Crystal & Space group & System & Theory & Remark & Result & experiment \\
\hline
InGaSb$_2$ & P3m1, no. 156 & (11-20) face, d$_{slab}$ = 8.9 Å & DFT-PBE & - & surface electron affinity 3.60 eV & - \\
Zn$_2$SeTe & P3m1, no. 156 & (11-20) face, d$_{slab}$ = 6.3 Å & DFT-PBE & - & surface electron affinity 3.60 eV & - \\
BiSbI$_6$ & R3, no. 146 & two-dimensional (2D) nanosheet, 1-layer slab & r2SCAN+D3(BJ) & - & surface electron affinity 3.83 eV & - \\
MgZn$_2$O$_3$ & Imm2, no. 44 & (010) face, d$_{slab}$ = 4.9 Å & DFT-PBE & - & surface electron affinity 4.00 eV & - \\
Al2PAs & R3m & (11-20) surface, 9.9 Å film & PBE+D3 & - & surface electron affinity 4.57 eV & - \\
MgSiSb$_2$ & Pna2$_1$, no. 33 & (010) face, d$_{slab}$ = 4.5 Å & DFT-PBE & - & surface electron affinity 4.15 eV & - \\
BiSb$_3$Se$_6$ & - & two-dimensional (2D) nanosheet & HSE06@PBE & - & electron affinity 4.83 eV & - \\
Sb$_2$SeTe$_2$ & - & two-dimensional (2D) nanosheet, biaxial in-plane strain ε = -1.5% & DFT-PBEsol & doubtful & electron affinity 4.44 eV & - \\
SnGeSi$_4$ & Imm2, no. 44 & (010) face, 6.0 Å layer with hydrogen surface passivation & DFT-PBEsol & - & surface electron affinity 3.55 eV & - \\
indium monosulfide & - & two-dimensional (2D) nanosheet & DFT (LDA) & - & electron affinity 4.89 eV & - \\
t-hafnium oxide & - & (100) face, d$_{slab}$ = 10.8 Å & DFT-PBE & - & surface electron affinity 2.00 eV & HfO2 (phase not stated): surface electron affinity = 2.7 eV \\
GeSSe & P3m1 & sheet, 2 layers & SCAN & doubtful & surface electron affinity 5.57 eV & - \\
In2TeSe & P63mc & sheet, 2 layers & PBEsol+D3 & doubtful & surface electron affinity 4.12 eV & - \\
Pb$_2$STe & R-3m, no. 166 & (11-20) face, d$_{slab}$ = 8.7 Å & DFT-HSE06 & - & surface electron affinity 3.39 eV & - \\
GeBiSbTe4 & - & sheet, two layers, parallel, Te over Te & DFT (LDA) & doubtful & electron affinity 5.42 eV & - \\
InGaAlAs$_3$ & Cm, no. 8 & (010) face, d$_{slab}$ = 8.3 Å & DFT-PBE & - & surface electron affinity 3.86 eV & - \\
Sc$_2$AlN$_3$ & I4/mmm, no. 139 & (110) face, d$_{slab}$ = 11.0 Å & DFT-PBE & - & surface electron affinity 2.91 eV & - \\
NaMgAs & P4/nmm, no. 129 & (100) face, d$_{slab}$ = 10.9 Å & rev-vdW-DF2 & - & surface electron affinity 3.66 eV & - \\
GeSi$_5$ & Imm2, no. 44 & (100) face, 5.8 Å layer with hydrogen surface passivation & DFT-HSE06 & - & surface electron affinity 3.05 eV & - \\
gallium bismuthide & - & film, in (110) orientation,, t ≈ 11 Å, outermost Bi atoms replaced with Sb & DFT-r2SCAN & - & electron affinity 4.35 eV & - \\
MgZnSSe & P3m1, no. 156 & (11-20) face, d$_{slab}$ = 8.1 Å & RPBE+D3 & - & surface electron affinity 3.39 eV & - \\
ZrSSe & P3m1, no. 156 & two-dimensional (2D) nanosheet, 1-layer slab & optB88-vdW & doubtful & surface electron affinity 5.27 eV & - \\
Mg$_3$Zn$_2$O$_5$ & Immm, no. 71 & (010) face, d$_{slab}$ = 8.6 Å & DFT-r2SCAN & - & surface electron affinity 2.19 eV & - \\
hafnium germanate & I4$_1$/a, no. 88 & (001) face, d$_{slab}$ = 10.6 Å & PBE0@PBE & - & surface electron affinity 3.08 eV & - \\
lutetium niobate & I4$_1$/amd, no. 141 & (110) face, d$_{slab}$ = 7.6 Å & DFT-r2SCAN & - & surface electron affinity 3.63 eV & - \\
Ga$_2$TeSe & - & two-dimensional (2D) nanosheet, parallel-stacked bilayer with Te in the hollow position & DFT (LDA) & doubtful & electron affinity 4.60 eV & - \\
zinc-blende indium nitride & - & (110) face, d$_{slab}$ = 7.1 Å & DFT-r2SCAN & - & surface electron affinity 4.61 eV & InN (P63mc): surface electron affinity = 5.8 eV \\
Ga$_6$Se$_3$Te$_2$S & - & two-dimensional (2D) nanosheet & PBE+D4 & doubtful & electron affinity 3.79 eV & - \\
3R-molybdenum disulfide & - & two-dimensional (2D) nanosheet, 4 monolayers & vdW-DF2 & doubtful & surface electron affinity 4.96 eV & MoS2 (P63/mmc): surface electron affinity = 4 eV \\
K$_2$AgTaS$_4$ & Fddd, no. 70 & (010) face, d$_{slab}$ = 6.8 Å & LAK & - & surface electron affinity 2.42 eV & - \\
arsenic telluride & - & two-dimensional (2D) nanosheet & DFT-PBEsol & - & electron affinity 4.12 eV & - \\
GaAlN$_2$ & P3m1, no. 156 & (11-20) face, d$_{slab}$ = 9.5 Å & DFT-PBE & - & surface electron affinity 3.57 eV & - \\